First-principles data

At the PBE0@PBE level, NaTlO2 (R-3m) (-1% biaxial strain in the (0001) plane) shows a theoretical direct band gap of 2.596 eV.